First-principles data

Task: estimate the r2SCAN meta-GGA result for Re3Pd in P63/mmc.
Answer: energy above hull 0.0 meV/atom, cohesive energy 6.74 eV/atom, states at Fermi level 0.35 per eV per atom, unenhanced Sommerfeld coefficient 3.28 mJ/(mol K²), density 18.96 g/cm³ and formation energy with spin-orbit coupling -0.040 eV/atom

Task: estimate the r2SCAN meta-GGA result for TaNb4Cu4Si4 in I4/m.
Answer: energy above hull 0.0 meV/atom, cohesive energy 5.77 eV/atom, states at Fermi level 0.27 per eV per atom, unenhanced Sommerfeld coefficient 8.3 mJ/(mol K²), density 8.23 g/cm³ and formation energy with spin-orbit coupling -0.547 eV/atom

Q: What does r2SCAN meta-GGA give for ordered SrIn0.5Ga0.5 in P4/mmm?
A: The energy above hull is 78 meV/atom, the cohesive energy is 2.66 eV/atom, the states at Fermi level is 0.22 per eV per atom, the unenhanced Sommerfeld coefficient is 1.02 mJ/(mol K²) and the density is 4.70 g/cm³.

Q: What does r2SCAN meta-GGA give for Ni5In3Sn2 in Cmcm?
A: The energy above hull is 39 meV/atom, the cohesive energy is 3.90 eV/atom, the states at Fermi level is 0.40 per eV per atom, the unenhanced Sommerfeld coefficient is 9.4 mJ/(mol K²), the density is 9.13 g/cm³ and the formation energy with spin-orbit coupling is -0.201 eV/atom.

Q: What does r2SCAN meta-GGA give for Ti3RuIr2 in P4/mmm?
A: The energy above hull is 49 meV/atom, the cohesive energy is 6.64 eV/atom, the states at Fermi level is 0.66 per eV per atom, the unenhanced Sommerfeld coefficient is 9.36 mJ/(mol K²), the density is 11.81 g/cm³ and the formation energy with spin-orbit coupling is -0.867 eV/atom.

In experiments on MnAu4 (I4/m), the density is 16.7 g/cm³ (ordered tetragonal).
Q: What does r2SCAN meta-GGA give for MnAu4 in I4/m?
A: The energy above hull is 0.0 meV/atom, the cohesive energy is 3.58 eV/atom, the states at Fermi level is 0.29 per eV per atom, the unenhanced Sommerfeld coefficient is 3.35 mJ/(mol K²), the density is 16.42 g/cm³ and the formation energy with spin-orbit coupling is -0.208 eV/atom.

Task: estimate the r2SCAN meta-GGA result for Hf4MnGa3 in Pmm2.
Answer: energy above hull 71 meV/atom, cohesive energy 5.08 eV/atom, states at Fermi level 0.59 per eV per atom, unenhanced Sommerfeld coefficient 11.12 mJ/(mol K²), density 11.04 g/cm³ and formation energy with spin-orbit coupling -0.434 eV/atom

Task: estimate the r²SCAN+rVV10 result for La3FeBi in P63/mmc.
Answer: energy above hull 172 meV/atom, cohesive energy 4.42 eV/atom, states at Fermi level 0.69 per eV per atom, unenhanced Sommerfeld coefficient 8.10 mJ/(mol K²) and density 7.95 g/cm³

Q: What does r2SCAN meta-GGA give for Ti5NbZn6 in Immm?
A: The energy above hull is 14 meV/atom, the cohesive energy is 3.46 eV/atom, the states at Fermi level is 0.52 per eV per atom, the unenhanced Sommerfeld coefficient is 14.8 mJ/(mol K²) and the density is 6.51 g/cm³.

Q: What does r2SCAN meta-GGA give for U2CoC2H in Immm?
A: The energy above hull is 0.0 meV/atom, the cohesive energy is 5.83 eV/atom, the states at Fermi level is 0.79 per eV per atom, the unenhanced Sommerfeld coefficient is 11.10 mJ/(mol K²), the density is 12.38 g/cm³ and the formation energy with spin-orbit coupling is -0.335 eV/atom.

Task: estimate the r2SCAN meta-GGA result for W2RhIr5 in Amm2.
Answer: energy above hull 0.0 meV/atom, cohesive energy 7.48 eV/atom, states at Fermi level 0.54 per eV per atom, unenhanced Sommerfeld coefficient 10.24 mJ/(mol K²), density 20.67 g/cm³ and formation energy with spin-orbit coupling -0.352 eV/atom

Q: What does r2SCAN meta-GGA give for FeSn2 in Fddd?
A: The energy above hull is 159 meV/atom, the cohesive energy is 3.57 eV/atom, the states at Fermi level is 0.40 per eV per atom, the unenhanced Sommerfeld coefficient is 2.85 mJ/(mol K²), the density is 8.25 g/cm³ and the formation energy with spin-orbit coupling is 0.163 eV/atom.

Q: What does r2SCAN meta-GGA give for Fe5Co6Zn in Immm?
A: The energy above hull is 7 meV/atom, the cohesive energy is 4.62 eV/atom, the states at Fermi level is 0.15 per eV per atom, the unenhanced Sommerfeld coefficient is 4.2 mJ/(mol K²) and the density is 8.49 g/cm³.

Task: estimate the r2SCAN meta-GGA result for Zn7Al3 in C2/m.
Answer: energy above hull 40 meV/atom, cohesive energy 2.07 eV/atom, states at Fermi level 0.28 per eV per atom, unenhanced Sommerfeld coefficient 6.6 mJ/(mol K²) and density 5.98 g/cm³

Q: What does r²SCAN+rVV10 give for KNiPuSe3 in P21/m?
A: The energy above hull is 63 meV/atom, the cohesive energy is 4.22 eV/atom, the states at Fermi level is 0.64 per eV per atom, the unenhanced Sommerfeld coefficient is 9.06 mJ/(mol K²), the density is 5.87 g/cm³ and the formation energy with spin-orbit coupling is -1.284 eV/atom.

Task: estimate the r2SCAN meta-GGA result for Ti3Ni2Pt2As4 in Pm.
Answer: energy above hull 67 meV/atom, cohesive energy 4.95 eV/atom, states at Fermi level 0.26 per eV per atom, unenhanced Sommerfeld coefficient 6.7 mJ/(mol K²), density 9.18 g/cm³ and formation energy with spin-orbit coupling -0.744 eV/atom